Calculated properties

With r2SCAN+rVV10, we obtain for Bi2Al4O9 (001) with a MgAl2O4 (100) overlayer, lattice match 3 a shortest interatomic distance across the interface of 1.78 angstrom.
With DFT (r2SCAN), we obtain for the (211) surface of La15AgO24 in I4/m (remark: may be polar) a γ_surf of 1.05 J m⁻².
With DFT (r2SCAN), we obtain for Ti2AuGa in P4/mmm a bare Drude plasma energy of 4.27 eV, an unscreened plasma energy (minimum over polarisation directions) of 2.68 eV, an energy of the lowest plasmon mode of 13.46 eV, a solar energy absorption of an opaque layer of 44 %, a T_vis of a 10 nm film of 25 % and a hyperbolic window width of 0.00 eV.
With DFT (r2SCAN), we obtain for CoAs in Pnma, orthorhombic a magnetic moment per atom of 0.17 μ_B/atom.
With RPA@r2SCAN, we obtain for SrAg2Al3 in P6/mmm, hexagonal a formation energy of -0.27 eV per atom.
Calculations on KBa4(BO3)3 in Ama2 with DFT (r2SCAN) yield a n(K 3p) per atom summed over filled states of 6.0, a centroid of the occupied K 3p PDOS (E_VBM = 0) of -13.04 eV, a n(Ba 5p) per atom summed over filled states of 5.9, a centroid of the occupied Ba 5p PDOS (E_VBM = 0) of -10.69 eV, a n(B 2p) per atom summed over filled states of 1.1 and a centroid of the occupied B 2p PDOS (E_VBM = 0) of -3.75 eV.
With r2SCAN with spin–orbit coupling, we obtain for holes in BaMg(CO3)2 in R-3m a 900 K Seebeck coefficient when doped to 1e+18 carriers per cubic centimeter of 746 μV K⁻¹, a 900 K Seebeck coefficient when doped to 1e+19 carriers per cubic centimeter of 548 μV K⁻¹, a 900 K Seebeck coefficient when doped to 1e+20 carriers per cubic centimeter of 351 μV K⁻¹ and a 900 K Seebeck coefficient when doped to 1e+21 carriers per cubic centimeter of 167 μV K⁻¹.
With DFT (r2SCAN), we obtain for La2Zn3Ga4Sn in P-4m2, tetragonal a n(La 5d) per atom summed over filled states of 2.3, an occupied La 5d band centre relative to EF of -2.65 eV, a n(La 4f) per atom summed over filled states of 0.2, an occupied La 4f band centre relative to EF of -1.57 eV, a n(Zn 3d) per atom summed over filled states of 9.9 and an occupied Zn 3d band centre relative to EF of -7.87 eV.
With DFT-PBEsol, we obtain for Y6N5F in C2/m, monoclinic (+2% biaxial strain in the (001) plane) a calculated band gap of 0.00 eV.
With hybrid DFT (HSE06), we obtain for ordered AlAs0.75Sb0.25 in R3m, rhombohedral (+2% uniaxial strain along [0001]) a unit cell dimension a of 4.083 angstrom, a c of 41.06 angstrom, a theoretical density of 3.820 g/cm^3, a mean nearest-neighbour distance of 2.502 angstrom, a shortest As–neighbor distance in the first coordination shell of 2.484 angstrom and a distance from arsenic to the furthest atom in its first coordination sphere of 2.496 angstrom.
Calculations on Ni6RhIr in P-6m2 with DFT (r2SCAN) yield an orbital-resolved DOS at EF for Ni 3d (eV⁻¹ per Ni atom) of 1.37, an orbital-resolved DOS at EF for Rh 4d (eV⁻¹ per Rh atom) of 1.04 and an orbital-resolved DOS at EF for Ir 5d (eV⁻¹ per Ir atom) of 0.89.
Calculations on KGd(CO3)2 in R-3, rhombohedral with PBEsol, at the ground state's structure yield an estimated depth of the Ce³⁺ 5d level below the conduction band edge of 0.68 eV.
Calculations on AlGaV2O8 in C2/m, monoclinic with DFT-PBEsol yield a lowest q = 0 optical phonon frequency ν_opt (minus sign if imaginary) of 169.3 cm^-1.
With r2SCAN with spin–orbit coupling, we obtain for MnNi14Ir in Amm2, orthorhombic a net spin magnetization of 0.94 T.
Calculations on Ca2ZnSb2 in Cmc2_1, orthorhombic with HSE06 with spin–orbit coupling yield a c-axis Seebeck coefficient αc (undoped, T = 300 K) of 593 μV K⁻¹, a c-axis Seebeck coefficient αc (undoped, T = 600 K) of 299 μV K⁻¹ and a c-axis Seebeck coefficient αc (undoped, T = 900 K) of 203 μV K⁻¹.
Calculations on MnOSe in Pnma, orthorhombic with r2SCAN+rVV10 yield a cell volume per atom of 15.6 A^3/atom.